Simulation summary

formula, symmetry, theory, result
BiFe2AsO6, Cmc21, r2SCAN+U, shear modulus 37 GPa; Young's modulus 93 GPa
Ag2SnAsTe4, P2/m, r2SCAN+rVV10, shear modulus 27.0 GPa; Young's modulus 70.7 GPa; Poisson ratio 0.31; density 7.29 g/cm³; hydrostatic bulk modulus 61.8 GPa; universal anisotropy index 0.89
Na2MnSe2, Ibam, r²SCAN, shear modulus 14 GPa; Young's modulus 36 GPa
ScMnPt6, P4/mmm, r²SCAN, shear modulus 93.4 GPa; Young's modulus 246 GPa; Poisson ratio 0.32; density 17.2 g/cm³; hydrostatic bulk modulus 222 GPa; universal anisotropy index 0.33
Hf3Te2, I4/mmm, r²SCAN, shear modulus 29 GPa; Young's modulus 70 GPa
Ca3LaRh8, R3m, r²SCAN, shear modulus 50.2 GPa; Young's modulus 134 GPa; Poisson ratio 0.34; density 8.35 g/cm³; hydrostatic bulk modulus 138 GPa; universal anisotropy index 0.23
olivine-type Ca2SiS4, -, r²SCAN, shear modulus 20.9 GPa; Young's modulus 54.5 GPa; Poisson ratio 0.30; density 2.27 g/cm³; hydrostatic bulk modulus 45.1 GPa; universal anisotropy index 0.38
Nb3S4, P63/m, r²SCAN, shear modulus 53.4 GPa; Young's modulus 135 GPa; Poisson ratio 0.26; density 4.95 g/cm³; hydrostatic bulk modulus 91.5 GPa; universal anisotropy index 0.35
AgAl5, P-3m1, r²SCAN, shear modulus 29.7 GPa; Young's modulus 80.8 GPa; Poisson ratio 0.36; density 4.16 g/cm³; hydrostatic bulk modulus 96.1 GPa; universal anisotropy index 0.51
ZnInON, Pca21, r²SCAN, shear modulus 47.3 GPa; Young's modulus 127 GPa; Poisson ratio 0.35; density 6.38 g/cm³; hydrostatic bulk modulus 137 GPa; universal anisotropy index 0.06
MoBe2C2, P63/mmc, r²SCAN, shear modulus 247 GPa; Young's modulus 572 GPa
MnZn6, Fm-3m, r²SCAN, shear modulus 46.5 GPa; Young's modulus 117 GPa; Poisson ratio 0.26; density 7.06 g/cm³; hydrostatic bulk modulus 82.7 GPa; universal anisotropy index 0.96
Ag2Hg7P8Br6, C2/m, r²SCAN, shear modulus 16.6 GPa; Young's modulus 45.1 GPa; Poisson ratio 0.35; density 6.82 g/cm³; hydrostatic bulk modulus 50.8 GPa; universal anisotropy index 1.4
HfZr3O8, P1, r²SCAN, shear modulus 109 GPa; Young's modulus 280 GPa; Poisson ratio 0.28; density 7.09 g/cm³; hydrostatic bulk modulus 209 GPa; universal anisotropy index 0.19
Nb4Mn6BeZn, P-3m1, r²SCAN, shear modulus 88 GPa; Young's modulus 206 GPa
BaSn2Sb2, Pnma, r2SCAN+rVV10, shear modulus 20 GPa; Young's modulus 51 GPa